Compound & Symmetry & Functional & Remark & Result \\
\hline
α-NiS & - & DFT-PBEsol & - & volume of the unit cell 50.96 Å³; number of formula units Z 2 \\
calcium zinc oxide CaZn2O3 & P31m, trigonal & DFT-PBEsol & - & volume of the unit cell 160.6 Å³; number of formula units Z 2; volume per atom 13.38 Å³ \\
PtGeS & P213 & PET-MAD-S 1.6 (machine-learned potential) & - & volume of the unit cell 207.2 Å³; number of formula units Z 4 \\
scandium rhodium platinum boride ScRh2PtB & P4/mmm, tetragonal & DFT-PBEsol & - & volume of the unit cell 69.19 Å³; number of formula units Z 1; volume per atom 13.84 Å³ \\
As3Cs6Sc2Se3Y & P-62m, hexagonal & PET-OMAD-S (machine-learned potential) & - & volume of the unit cell 615.8 Å³; number of formula units Z 1 \\
Cu6Ge5O14(CO4) & P-1 & r2SCAN+U & - & volume of the unit cell (Z = 2) 964.8 Å³ \\
diamond (C) & - & DFT-PBE & - & volume of the unit cell 45.60 Å³; number of atoms in the cell 8 \\
sodium gold iodide NaAuI3 & C2/m, monoclinic & PET-MAD-S 1.6+D3(BJ) (machine-learned potential) & - & volume of the unit cell 690.6 Å³; number of atoms in the cell 20 \\
vanadium gallium nitride V2GaN & P6_3/mmc, hexagonal & DFT (r2SCAN) & - & volume of the unit cell 94.32 Å³; number of formula units Z 2 \\
ClSbTa & P3m1, trigonal & PBE+D3(BJ) & - & volume of the unit cell (3 atoms) 64.35 Å³ \\
AcBi2NiNpO9 & P2_1, monoclinic & r2SCAN+U & - & volume of the unit cell (28 atoms) 417.2 Å³ \\
magnesium rhodium boride MgRh3B2 & P6/mmm, hexagonal & DFT (r2SCAN) & - & volume of the unit cell 74.94 Å³; number of formula units Z 1 \\
Nb10PdPt & C2/m & hybrid DFT (HSE06) & - & volume of the unit cell (Z = 2) 413.1 Å³ \\
CoH2O4Rh & C2/m, monoclinic & r2SCAN+rVV10 & - & volume of the unit cell (16 atoms) 133.4 Å³ \\
SSe3Ti2 & P3m1, trigonal & PBE+D3(BJ) & - & volume of the unit cell 238.7 Å³; number of formula units Z 2; volume per atom 19.89 Å³ \\
Sc2Mn3Rh intermetallic & Cmcm, orthorhombic & DFT (r2SCAN) & - & volume of the unit cell 395.8 Å³; number of formula units Z 4; volume per atom 16.49 Å³ \\
lead tin oxide PbSnO3 & R-3, rhombohedral & DFT (r2SCAN) & - & volume of the unit cell (hexagonal axes) 522.4 Å³; number of atoms in the cell 30 \\
EuPO4 & P21/c & BLYP & - & volume of the unit cell 307.7 Å³; number of formula units Z 4 \\
Se3Si & P2_1, monoclinic & r2SCAN+rVV10 & - & volume of the unit cell 475.0 Å³; number of atoms in the cell 16 \\
Pt4S3Se5 & P3m1, trigonal & HSE06+D3(BJ) & doubtful: it relaxed to a cell whose proportions differ from the given one's by over 8% & volume of the unit cell 218.4 Å³; number of atoms in the cell 12 \\
Zr4Mn intermetallic & I4/m, tetragonal & DFT (r2SCAN) & - & volume of the unit cell 204.7 Å³; number of formula units Z 2; volume per atom 20.47 Å³ \\
Be8Cd7P32PbSn16 & P-4, tetragonal & r2SCANh & - & volume of the unit cell (Z = 1) 1449 Å³ \\
AlBN2 & P3m1, trigonal & DFT (LDA) & - & volume of the unit cell (4 atoms) 32.18 Å³ \\
indium gallium selenide InGa2Se4 & Imm2, orthorhombic & r2SCAN+rVV10 & - & volume of the unit cell (28 atoms) 744.8 Å³; volume per atom 26.60 Å³ \\